Computed values

Q: What does r²SCAN+U give for monoclinic Na2PbNiO4 (sodium lead nickel oxide) (No. 13)?
A: The volume of the unit cell (16 atoms) is 189.8 Å³.

Task: estimate the PET-MAD-S 1.6 (machine-learned potential) result for tetragonal Nb3Mo2Rh intermetallic (No. 123).
Answer: unit cell volume (6 atoms) 99.13 Å³

Task: estimate the r2SCAN result for orthorhombic Sc4MnAl3 intermetallic (No. 47).
Answer: unit cell volume 154.6 Å³ and number of atoms in the cell 8

Task: estimate the rev-vdW-DF2 result for monoclinic Bi2In2STe5 (No. 10).
Answer: unit cell volume 314.8 Å³ and number of formula units Z 1

Task: estimate the PBEsol result for trigonal PbZn3S4 (lead zinc sulfide) (No. 156).
Answer: unit cell volume (Z = 1) 176.9 Å³

Q: What does PBEsol give for Ni3Fe (Pmmm)?
A: The volume of the conventional unit cell is 42.33 Å³ and the number of formula units Z is 1.

Q: What does PBEsol give for trigonal TlIn3Sb4 (thallium indium antimonide) (No. 156)?
A: The conventional cell volume (Z = 1) is 281.1 Å³ and the volume per atom is 35.13 Å³.

Task: estimate the r2SCAN result for Fe3Co (P-6m2).
Answer: unit-cell volume (4 atoms) 47.12 Å³ and volume per atom 11.78 Å³